Computed values

Calculations on orthorhombic BiMn$_{3}$Sb$_{2}$ in Cmcm with r²SCAN yield a unit cell volume of 539.5 Å³ and a number of formula units Z of 4.

With OFR2, we obtain for rhombohedral ZrAs in R3m a cell volume (hexagonal axes, 12 atoms) of 241.5 Å³.

With r²SCAN, we obtain for K2LiMnH6 in P-3m1 a unit cell volume (Z = 1) of 134.5 Å³ and a volume per atom of 13.45 Å³.

With r²SCAN, we obtain for orthorhombic Zn$_{2}$SiO$_{5}$ in Imm2 a unit cell volume (Z = 4) of 434.2 Å³.

Calculations on monoclinic Li$_{3}$N$_{2}$H$_{3}$ in Pm with r2SCAN+rVV10 yield a unit cell volume (8 atoms) of 63.92 Å³.

Calculations on triclinic CuAuCs$_{2}$TeSe in P1 with GGA-PBEsol (remark: doubtful: it relaxed to a cell whose proportions differ from the given one's by over 8%) yield a conventional cell volume of 236.5 Å³ and a number of atoms in the cell of 6.

Calculations on monoclinic CdBaAs in C2/m with r²SCAN yield a cell volume of 346.7 Å³ and a number of formula units Z of 4.

Calculations on L1₁-ordered CuPt with AM05 yield a volume of the unit cell (hexagonal axes, 6 atoms) of 79.99 Å³ and a volume per atom of 13.33 Å³.

With r2SCAN+rVV10, we obtain for trigonal Ga$_{2}$AgRbCl$_{8}$ in P$\bar{3}$ a unit-cell volume of 317.3 Å³ and a number of formula units Z of 1.

With r2SCAN+rVV10, we obtain for monoclinic Sn$_{3}$BaS$_{4}$ in Pm a volume of the conventional unit cell (Z = 1) of 211.2 Å³.

Calculations on tetragonal Zn$_{4}$Cu$_{2}$Mg in I4/mmm with r²SCAN yield a unit cell volume of 198.7 Å³ and a number of atoms in the cell of 14.

With PET-OMat-S (machine-learned potential), we obtain for hexagonal AuGdGe in P6$_{3}$/mmc a volume of the unit cell of 132.8 Å³, a number of atoms in the cell of 6 and a volume per atom of 22.13 Å³.

Calculations on orthorhombic ZrCaO$_{3}$ in Pnma with GGA-PBE yield a unit-cell volume of 263.5 Å³, a number of formula units Z of 4 and a volume per atom of 13.18 Å³.

With GFN1-xTB (tight binding), we obtain for SiGe in R-3m a unit cell volume (hexagonal axes) of 278.0 Å³, a number of atoms in the cell of 12 and a volume per atom of 23.17 Å³.

Calculations on tetragonal CrW$_{4}$SiB$_{2}$ in I4/mcm with r²SCAN yield a volume of the conventional unit cell (Z = 4) of 386.9 Å³.

Calculations on cubic ZnN in F$\bar{4}$3m with HSE yield a unit cell volume of 94.50 Å³, a number of formula units Z of 4 and a volume per atom of 11.81 Å³.

Calculations on trigonal InGa$_{5}$N$_{6}$ in P3m1 with PET-MAD-S 1.6 (machine-learned potential) yield a unit cell volume (12 atoms) of 144.6 Å³.

Calculations on triclinic C$_{24}$H$_{32}$N$_{2}$NiO$_{10}$ in P$\bar{1}$ with r2SCAN+rVV10 yield a conventional cell volume (69 atoms) of 600.3 Å³.

With LDA, we obtain for face-centered cubic Ag a volume of the conventional unit cell of 64.13 Å³, a number of atoms in the cell of 4 and a volume per atom of 16.03 Å³.

With PET-MAD-S 1.6 (machine-learned potential), we obtain for orthorhombic IrTiGe in Pnma a cell volume (Z = 4) of 182.8 Å³.

With GGA-PBEsol, we obtain for tetragonal InMnTi$_{2}$ in P4/mmm a unit cell volume of 62.39 Å³ and a number of formula units Z of 1.

With PET-OMat (a learned potential that was trained on PBE), at its own relaxed structure and not DFT's, we obtain for rhombohedral B4C in R-3m a conventional cell volume (hexagonal axes) of 334.3 Å³, a number of formula units Z of 9 and a volume per atom of 7.430 Å³.

Calculations on orthorhombic CrLaOS$_{2}$ in Pnma with GGA-PBE yield a cell volume V (Z = 4) of 354.2 Å³.

Calculations on hcp Re with r²SCAN yield a cell volume of 29.40 Å³ and a number of atoms in the cell of 2.

With MACE-MPA-0 (machine-learned potential), we obtain for Cd2HgO3 in Imm2 a conventional cell volume of 211.9 Å³ and a number of atoms in the cell of 12.

Calculations on orthorhombic KH$_{2}$SI in Pmma with r2SCAN+rVV10 yield a unit cell volume of 294.1 Å³, a number of atoms in the cell of 10 and a volume per atom of 29.41 Å³.

Calculations on trigonal Ir$_{2}$Li$_{3}$Si$_{6}$ in P3m1 with r²SCAN yield a unit cell volume of 167.9 Å³ and a number of formula units Z of 1.

Calculations on orthorhombic Ga$_{2}$Ca$_{2}$O$_{5}$ in Pbcm with HSE yield a volume of the conventional unit cell of 872.6 Å³ and a number of formula units Z of 8.

Calculations on tetragonal HfCoFeSi$_{2}$ in I$\bar{4}$m2 with GGA-PBEsol yield a unit cell volume (Z = 2) of 131.1 Å³ and a volume per atom of 13.11 Å³.

With GGA-PBEsol, we obtain for tetragonal PbTaY in P4/nmm a volume of the conventional unit cell (Z = 2) of 142.0 Å³.

With r²SCAN, we obtain for orthorhombic Pd$_{5}$TcTi$_{2}$ in Pmmm a volume of the unit cell of 117.9 Å³ and a number of atoms in the cell of 8.

Calculations on triclinic CaSrTeO$_{5}$ in P1 with r²SCAN yield a volume of the conventional unit cell (8 atoms) of 126.4 Å³.